Simulation summary

r2SCAN meta-GGA run on YCmO4 (R-3m) finished: resistivity times mean free path along worst axis = 43.7 ×10⁻¹⁶ Ω m², spin polarisation of current = 100 %
r2SCAN meta-GGA run on NiPt2Cu4 (P1) finished: resistivity times mean free path along worst axis = 22.4 ×10⁻¹⁶ Ω m², spin polarisation of current = 51 %
r2SCAN meta-GGA run on Ni6Mo2P3 (Pmmn) finished: resistivity times mean free path along worst axis = 29.0 ×10⁻¹⁶ Ω m²
r2SCAN meta-GGA run on Pt4La3As4 (Immm) finished: resistivity times mean free path along worst axis = 46.8 ×10⁻¹⁶ Ω m²
r2SCAN meta-GGA run on IrRhB (P21/m) finished: resistivity times mean free path along worst axis = 11.3 ×10⁻¹⁶ Ω m²
r2SCAN meta-GGA run on TaCoP (Pnma) finished: resistivity times mean free path along worst axis = 25.0 ×10⁻¹⁶ Ω m², spin polarisation of current = 43 %
r²SCAN+rVV10 run on Bi2FeHo6 (P-62m) finished: resistivity times mean free path along worst axis = 39.6 ×10⁻¹⁶ Ω m², spin polarisation of current = 27 %
r²SCAN+rVV10 run on La2CoS (Cmcm) finished: resistivity times mean free path along worst axis = 655 ×10⁻¹⁶ Ω m²
r2SCAN meta-GGA run on Mg17Ca2 (R-3m) finished: resistivity times mean free path along worst axis = 18.5 ×10⁻¹⁶ Ω m²
r2SCAN meta-GGA run on Rh6V5Si (Immm) finished: resistivity times mean free path along worst axis = 85.7 ×10⁻¹⁶ Ω m²
r2SCAN meta-GGA run on Ga2Ni2Ca3 (Pbcm) finished: resistivity times mean free path along worst axis = 74.3 ×10⁻¹⁶ Ω m²
r2SCAN meta-GGA run on InPdLa (P-62m) finished: resistivity times mean free path along worst axis = 25.0 ×10⁻¹⁶ Ω m²
r2SCAN meta-GGA run on In2RhHf6 (P-62m) finished: resistivity times mean free path along worst axis = 31.8 ×10⁻¹⁶ Ω m²
r2SCAN meta-GGA run on Al4InAu3La2 (P-4m2) finished: resistivity times mean free path along worst axis = 34.7 ×10⁻¹⁶ Ω m²
r2SCAN meta-GGA run on Au3Ag4Pd (C2/m) finished: resistivity times mean free path along worst axis = 11.8 ×10⁻¹⁶ Ω m²
r2SCAN meta-GGA run on Y2AuGe (Amm2) finished: resistivity times mean free path along worst axis = 59.2 ×10⁻¹⁶ Ω m²